DFT results

Task: estimate the SevenNet-l3i5+D3(BJ) (machine-learned potential) result for monoclinic Cd2SnO4 (cadmium stannate) [C2/m, No. 12].
Answer: conventional cell volume 189.8 Å³ and number of atoms in the cell 14

Task: estimate the DFT (PBEsol) result for hexagonal ZrCoC [P-62m, No. 189].
Answer: cell volume V (Z = 3) 99.45 Å³

Q: What does vdW-DF3-opt1 give for tetragonal Hf2Pd2GaBi [P-4m2, No. 115]?
A: The unit cell volume (Z = 1) is 123.1 Å³.

Q: What does DFT-LDA give for monoclinic ScSbSe3 [P21/m, No. 11]?
A: The unit cell volume (Z = 2) is 249.9 Å³ and the volume per atom is 24.99 Å³.

Q: What does DFT-LDA give for monoclinic CsRb2TlCl4 [P2/m, No. 10]?
A: The unit-cell volume (8 atoms) is 265.6 Å³.

Q: What does DFT (PBE) give for palmierite-type Ba3Nb2O8?
A: The cell volume (hexagonal axes, 39 atoms) is 697.3 Å³.

Q: What does DFT (PBEsol) give for trigonal Al2InN3 [P-3m1, No. 164]?
A: The unit cell volume is 58.23 Å³ and the number of formula units Z is 1.

Task: estimate the r2SCAN meta-GGA result for cubic TiAl7 [Fm-3m, No. 225].
Answer: cell volume (Z = 4) 507.9 Å³

Task: estimate the DFT (PBEsol) result for cubic CrIr3 [Pm-3m, No. 221].
Answer: volume of the unit cell 53.92 Å³ and number of formula units Z 1

Q: What does EAM (force field) give for orthorhombic Pt3Co7 [Amm2, No. 38]?
A: The volume of the unit cell (20 atoms) is 242.4 Å³ and the volume per atom is 12.12 Å³.

Q: What does r2SCAN+rVV10 give for monoclinic CsRh48Te8 [P2/m, No. 10]?
A: The conventional cell volume is 1054 Å³ and the number of atoms in the cell is 57.

Q: What does MACE-MPA-0 (machine-learned potential) give for orthorhombic BaSrZr2O6 [Pmm2, No. 25]?
A: The unit cell volume is 151.4 Å³, the number of formula units Z is 1 and the volume per atom is 15.14 Å³.

Task: estimate the PET-OMat-S (machine-learned potential) result for cubic NbNiCuIn [F-43m, No. 216].
Answer: unit cell volume 243.5 Å³, number of formula units Z 4 and volume per atom 15.22 Å³

Q: What does DFT (PBEsol) give for Ba3Mn2O5 [Immm]?
A: The volume of the unit cell (Z = 2) is 320.8 Å³ and the volume per atom is 16.04 Å³.

Q: What does r2SCAN meta-GGA give for rhombohedral Cs2Te4O9 (cesium tetratellurite) [R3m, No. 160]?
A: The cell volume V (hexagonal axes) is 892.8 Å³ and the number of atoms in the cell is 45.

Task: estimate the revPBE+U result for EuB6 [Pm-3m].
Answer: volume of the conventional unit cell 74.48 Å³ and number of atoms in the cell 7

Q: What does MACE-MPA-0 (machine-learned potential) give for monoclinic CdCu5O6 [Cm, No. 8]?
A: The unit cell volume is 294.9 Å³, the number of atoms in the cell is 24 and the volume per atom is 12.29 Å³.

Q: What does SevenNet-l3i5 (machine-learned potential) give for monoclinic Sc2Te3 (scandium(III) telluride) [C2/c, No. 15]?
A: The unit cell volume (Z = 4) is 608.1 Å³.

Q: What does r2SCAN meta-GGA give for tetragonal La6RhZn [I4/mmm, No. 139]?
A: The conventional cell volume is 500.0 Å³, the number of atoms in the cell is 16 and the volume per atom is 31.25 Å³.

Q: What does r2SCAN meta-GGA give for trigonal Pt4Au5P [P-3m1, No. 164]?
A: The volume of the unit cell (Z = 1) is 162.9 Å³.

Task: estimate the SevenNet-l3i5 (machine-learned potential) result for rhombohedral Pb7S5Se2 [R-3m, No. 166].
Answer: unit-cell volume (hexagonal axes) 1174 Å³, number of atoms in the cell 42 and volume per atom 27.94 Å³

Task: estimate the vdW-DF3-opt2 result for orthorhombic lead(II) bromide.
Answer: unit cell volume 362.8 Å³ and number of atoms in the cell 12

Q: What does RPBE give for α-titanium?
A: The volume of the conventional unit cell is 35.71 Å³ and the number of atoms in the cell is 2.

Task: estimate the DFT (PBEsol) result for Na2LiInF6 [Fm-3m].
Answer: unit cell volume (Z = 4) 520.9 Å³ and volume per atom 13.02 Å³

Q: What does r2SCAN+rVV10 give for monoclinic Hf2ZrSnSe8 [C2/m, No. 12]?
A: The cell volume V is 618.5 Å³ and the number of formula units Z is 2.

Task: estimate the DFT (PBEsol) result for tetragonal HgZn4Te5 [I-4m2, No. 119].
Answer: unit cell volume (20 atoms) 582.7 Å³

Task: estimate the DFT (PBEsol) result for tetragonal PNbS4 [I-4, No. 82].
Answer: unit cell volume (Z = 2) 295.3 Å³

Q: What does r2SCAN meta-GGA give for orthorhombic Pd3Ag4 [Immm, No. 71]?
A: The volume of the unit cell is 226.9 Å³ and the number of atoms in the cell is 14.

Q: What does MACE-MPA-0 (machine-learned potential) give for monoclinic Sn2Si3Ge5 [C2, No. 5]?
A: The unit cell volume is 486.5 Å³ and the number of formula units Z is 2.

Q: What does HSE06 hybrid DFT give for orthorhombic V2Ag [Fmmm, No. 69]?
A: The unit cell volume (Z = 4) is 175.3 Å³.

Task: estimate the r2SCAN meta-GGA result for trigonal Ba3Al2HfO8 [P-3m1, No. 164].
Answer: unit-cell volume 212.0 Å³ and number of atoms in the cell 14

Q: What does PET-OMat-S (machine-learned potential) give for Ti4AuC2As [P-6m2]?
A: The unit-cell volume (8 atoms) is 109.5 Å³.